Simulation summary

compound & functional & interfacial work of separation [J/m^2] & shortest interatomic distance across the interface [Å] & interfacial dipole step Δ$_{dip}$ [eV] \\
\hline
tetragonal CuInSe$_{2}$(110) on top of cubic BeTe(110) & r²SCAN+rVV10 & 1.16 & 2.21 & 0.04 \\